Computed values

Within DD-RSH-CAM, Si on Al's site in CuAlSeS in I212121 is found to have a (+/−) level relative to the valence band maximum of 2.63 eV and a (+/−) level's depth below the conduction band minimum of 0.72 eV.
Within r2SCAN+rVV10 with HSE06 band edges, a H vacancy defect (Vac_{H}) in C15H15NSe2 in P-1, No. 2 (on the 2i (0.05, 0.47, 0.38) site) is found to have a (+/0) level relative to the valence band maximum of 0.45 eV, a (+/0) level's depth below the conduction band minimum of 3.35 eV, a (0/−) level relative to the valence band maximum of 2.92 eV and a (0/−) level's depth below the conduction band minimum of 0.88 eV.
Within DFT-HSE06, substitutional Gd on the Pd site (Gd_{Pd}) in palladium nitrate (Pd(NO3)2) in P21/c, No. 14 (remark: 4f levels left out) is found to have a (+/0) level relative to the valence band maximum of 1.99 eV, a (+/0) level's depth below the conduction band minimum of 1.55 eV, a (0/−) level relative to the valence band maximum of 2.88 eV and a (0/−) level's depth below the conduction band minimum of 0.66 eV.
The F–Si complex (F_{i}–Si_{Zr}) in m-zirconia was studied in DFT-r2SCAN (remark: Si_Zr–F_i(+1) can rearrange into a lower defect; the host may rearrange around Si_Zr–F_i(0); Si_Zr–F_i can rearrange into a lower defect; the host may rearrange around Si_Zr–F_i(+1)), where its (+/0) level relative to the valence band maximum equals -0.43 eV.
Substitutional N on the O site (N_{O}) in monoclinic rubidium tantalate (on the 4i (0.12, 0, 0.45) site) was studied in r2SCAN with HSE06 band edges (remark: further charges may be stable), where its (3+/2+) level relative to the valence band maximum equals 1.68 eV, its (3+/2+) level's depth below the conduction band minimum equals 3.45 eV, its (2+/0) level relative to the valence band maximum equals 1.83 eV, its (2+/0) level's depth below the conduction band minimum equals 3.30 eV, its (0/−) level relative to the valence band maximum equals 1.93 eV and its (0/−) level's depth below the conduction band minimum equals 3.20 eV.
Substitutional B on the O site (B_{O}) in bixbyite scandium oxide was studied in r2SCAN with HSE06 band edges, where its (3+/2+) level relative to the valence band maximum equals 3.71 eV, its (3+/2+) level's depth below the conduction band minimum equals 1.99 eV, its (0/−) level relative to the valence band maximum equals 4.17 eV, its (0/−) level's depth below the conduction band minimum equals 1.53 eV, its (−/3−) level relative to the valence band maximum equals 5.11 eV and its (−/3−) level's depth below the conduction band minimum equals 0.58 eV.
Within DD-RSH-CAM, an O vacancy defect (Vac_{O}) in TiGe2O6 in C2/c, No. 15 (site (0.13, 0.52, 0.44), multiplicity 8, Wyckoff letter f) is found to have a (0/2−) level relative to the valence band maximum of 6.30 eV and a (0/2−) level's depth below the conduction band minimum of 0.84 eV.
Substitutional N on the O site (N_{O}) in lithium scandate (LiScO2) in I41/amd, No. 141 was studied in r2SCAN with HSE06 band edges, where its (3+/2+) level relative to the valence band maximum equals 0.59 eV, its (3+/2+) level's depth below the conduction band minimum equals 5.16 eV, its (2+/+) level relative to the valence band maximum equals 1.24 eV, its (2+/+) level's depth below the conduction band minimum equals 4.52 eV, its (+/0) level relative to the valence band maximum equals 1.39 eV and its (+/0) level's depth below the conduction band minimum equals 4.37 eV.
The Sn self-interstitial (Sn_{i}) in cassiterite (tin dioxide) was studied in r2SCAN with HSE06 band edges (remark: further charges may be stable), where its (4+/3+) level relative to the valence band maximum equals 2.47 eV, its (4+/3+) level's depth below the conduction band minimum equals 0.37 eV, its (3+/2+) level relative to the valence band maximum equals 2.70 eV, its (2+/+) level's depth below the conduction band minimum equals 0.10 eV and its (+/0) level's depth below the conduction band minimum equals 0.02 eV.
Zr on Li's site in ferroelectric LiNbO3 in R3c was studied in r2SCAN with HSE06 band edges (remark: further charges may be stable), where its (3+/2+) level relative to the valence band maximum equals 4.21 eV and its (3+/2+) level's depth below the conduction band minimum equals 0.83 eV.
Substitutional Hf on the Si site (Hf_{Si}) in beta-silicon nitride in P63/m, No. 176 was studied in DFT-HSE06 (remark: some electrons of Hf_Si(-2) may be the host's own), where its (−/2−) level relative to the valence band maximum equals 5.06 eV and its (−/2−) level's depth below the conduction band minimum equals 0.72 eV.
O on F's site in Sr2BN2F in Pnma was studied in r2SCAN with HSE06 band edges (remark: further charges may be stable), where its (0/−) level relative to the valence band maximum equals 0.61 eV and its (0/−) level's depth below the conduction band minimum equals 3.13 eV.
Substitutional Mg on the Cu site (Mg_{Cu}) in Cu2HgSnTe2Se2 in C2, No. 5 was studied in DFT-HSE06, where its (+/0) level relative to the valence band maximum equals 0.37 eV and its (+/0) level's depth below the conduction band minimum equals 0.00 eV.
Within DFT-HSE06, substitutional Zn on the In site (Zn_{In}) in wurtzite indium arsenide is found to have a (0/−) level relative to the valence band maximum of 0.04 eV and a (0/−) level's depth below the conduction band minimum of 0.43 eV. Measurements on InAs (F-43m) find a defect level above the valence band of 10 meV (for Zn, acceptor). Measurements on InAs (zincblende, F-43m) find a defect level above the valence band of 0.01 eV (for Zn, shallow acceptor).
Interstitial Cl in TaI2Cl3 in P-1 was studied in DD-RSH-CAM, where its (+/0) level relative to the valence band maximum equals 2.10 eV, its (+/0) level's depth below the conduction band minimum equals 1.24 eV, its (0/−) level relative to the valence band maximum equals 2.17 eV and its (0/−) level's depth below the conduction band minimum equals 1.16 eV.
Within DFT-HSE06, interstitial H (H_{i}) in beta-thorium tetrachloride is found to have a (+/−) level relative to the valence band maximum of 3.10 eV and a (+/−) level's depth below the conduction band minimum of 2.21 eV.